First-principles data

| formula | symmetry | functional | result |
|---|---|---|---|
| Cs4Fe3MnO8 | P21/m | DFT-HSE06 | unit cell volume 602.2 Å³; number of formula units Z 2 |
| BiSbSc2Ti2 | I4mm | PET-MAD-S 1.6 (machine-learned potential) | unit cell volume 261.2 Å³; number of atoms in the cell 12; volume per atom 21.77 Å³ |
| Ca5VO6 | C2/m | r²SCAN+U | unit cell volume 313.2 Å³; number of formula units Z 2 |
| CLaOs2Zn2 | P4/mmm | HSE12 | unit-cell volume (Z = 1) 95.20 Å³ |
| HfNi2Si2 | I4/mmm | PET-OMat-S (machine-learned potential) | volume of the conventional unit cell 135.3 Å³; number of formula units Z 2; volume per atom 13.53 Å³ |
| Al3Y | Fm-3m | DFT-PBE | conventional cell volume 320.9 Å³; number of atoms in the cell 16 |
| AlGeLa | P6/mmm | DFT-r2SCAN | unit cell volume 147.6 Å³; number of formula units Z 2 |
| Y5SnGe2 | I4/mcm | DFT-r2SCAN | unit cell volume 846.7 Å³; number of formula units Z 4 |
| CoTi | Pm-3m | DFT-PBEsol | unit cell volume (Z = 1) 25.43 Å³ |
| F2MnMoO3 | Cmcm | PBE+U | cell volume V (Z = 4) 387.2 Å³; volume per atom 13.83 Å³ |
| Bi2Te3-type In2Te3 | R-3m | r²SCAN+rVV10 | volume of the conventional unit cell (hexagonal axes, 15 atoms) 462.3 Å³ |
| tetragonal KN3 | - | DFT-HSE06 | unit-cell volume (16 atoms) 271.9 Å³ |